AlSiTe3 in P-31m, holes by r2SCAN with spin–orbit coupling (remark: The undoped crystal's own electrons and holes change the coefficient by 10 μV/K or more up to 10¹⁸ per cm³ at 900 K, and the second set's often at heavier doping and lower temperature too. Those values hang on the gap, and on giving electrons and holes the same relaxation time. r2SCAN usually makes a gap too narrow. HSE06 gives these bands a gap of 1.47 eV) => S (600 K, doping 1e+18 cm⁻³) 637 μV K⁻¹, S (600 K, doping 1e+19 cm⁻³) 442 μV K⁻¹, S (600 K, doping 1e+20 cm⁻³) 268 μV K⁻¹, S (600 K, doping 1e+21 cm⁻³) 138 μV K⁻¹
zinc-blende ZnTe, strained +1.5% in shear between [110] and [001] by DFT (PBEsol) => softest optical mode frequency at q = 0 (negative if unstable) 180.7 cm⁻¹, lattice thermal conductivity at room temperature, averaged over x, y and z 22.86 W/(m K), average lattice thermal conductivity of the isotopically pure crystal at room temperature 24.18 W/(m K) [measured: unstrained ZnTe (F-43m): thermal conductivity 0.18 W/(cm K) (300 K, lattice part)]
Cd4Se3S in Pmn21, orthorhombic by HSEsol => calculated VBM–CBM gap 1.62 eV
MgIr2O6 in P42/mnm by DFT (r2SCAN) (remark: The state that began with all its spins parallel has lost its moments, and lies 11 meV per spin above this order in r2SCAN, which is far less than parallel spins do in the model. So its spins don't follow the model, and none of these values can be relied on) => antiferromagnetic ordering temperature 201 K, mean-field ordering temperature 274 K, T_CW -175 K, bandwidth of spin-wave excitations 217 meV, fastest spin-wave speed 66 km s⁻¹
V2RuC in P63/mmc, hexagonal by isotropic Eliashberg theory in r2SCAN => r2SCAN superconducting transition temperature from isotropic Eliashberg theory 5.4 K
I4/mmm PbF4(001) on P3121 BaZnO2(01-12) by r2SCAN+rVV10 with HSE06 band edges => valence band offset ΔE_v (positive if lower in the substrate) -2.95 eV, conduction band offset ΔE_c (positive if lower in the substrate) -3.17 eV
RbLiScF5 in C2/c by DFT (r2SCAN) => cell volume per atom 15.8 Å³/atom
InSbSe3 in Cmc21, orthorhombic by DFT (r2SCAN) => powder d_eff 61.5 pm/V, largest second-harmonic generation d coefficient for all-parallel polarisations 90.7 pm/V, Miller's delta 0.048 pm/V
Sc3CoIn2 in P4/mmm, (101) surface, ending in Sc over In by DFT (r2SCAN) => perpendicular relaxation of the outermost scandium atoms away from the slab's central plane -0.12 angstrom
zinc-blende ZnSe in F-43m, Cl on Se's site next to interstitial H by hybrid DFT (HSE06) => binding energy (isolated defects minus complex) for E_F at midgap 0.04 eV, binding energy (isolated defects minus complex) for E_F at the CBM 1.05 eV, binding energy (isolated defects minus complex) for neutral defects 2.27 eV
Sc3MgAu4 in R-3m, rhombohedral by r2SCAN+rVV10 => magnetization M 0.00 Bohr magnetons per atom
CdS(0001) covered by Sb by r2SCAN with HSE06 band edges (remark: this method failed a lab check: a barrier's change between two contacts on one III–V crystal; this method failed a lab check: a barrier's change between two nitrides or other such compounds on Si or Ge) => Schottky barrier Φ_n -0.521 eV, Schottky barrier Φ_p 2.68 eV